Computed values

At the r2SCAN level, Mg₆CBi₂ (space group Fm-3m) shows a unit cell volume (36 atoms) of 740.9 Å³ and a volume per atom of 20.58 Å³.

According to r²SCAN+D3(BJ), AsS₂ (space group P6₃/mmc) has a unit cell volume (6 atoms) of 113.8 Å³.

According to r2SCAN, AlMgCa₆ (space group I4/mmm) has a unit cell volume (Z = 2) of 566.6 Å³ and a volume per atom of 35.41 Å³.

According to r²SCAN+D3(BJ)-ATM, SnHf₄S₆Se₄ (space group P3m1) has a unit cell volume (Z = 1) of 358.3 Å³.

At the PET-OMat-S+D3(BJ) (machine-learned potential) level, CsTlInNbTe4 (space group I222) shows a unit cell volume of 598.6 Å³ and a number of formula units Z of 2.

At the OFR2 level, Co₂C (space group Pnnm) shows a unit cell volume of 53.27 Å³ and a number of atoms in the cell of 6.

At the r²SCAN+U level, IrZn₂CuO₆ (space group P2₁/c) shows a unit cell volume of 210.2 Å³ and a number of atoms in the cell of 20.

According to r²SCANh+SOC, ordered RbAuSe₀.₅S₀.₅ (space group Amm2) has a unit cell volume of 379.0 Å³, a number of atoms in the cell of 12 and a volume per atom of 31.58 Å³.

According to rev-vdW-DF2, Bi₂Te₂S (space group C2/m) has a unit cell volume of 316.8 Å³ and a number of atoms in the cell of 10.

According to r²SCAN+rVV10, In₆Cd₄Rb₃ (space group I4/mmm) has a unit cell volume (Z = 2) of 884.3 Å³.

At the r2SCAN level, NdNiO3 (space group Pnma) shows a unit cell volume (Z = 4) of 220.6 Å³ and a volume per atom of 11.03 Å³.

At the r2SCAN level, MgAs₂ (space group I4₁22) shows a unit cell volume (Z = 4) of 289.6 Å³ and a volume per atom of 24.13 Å³.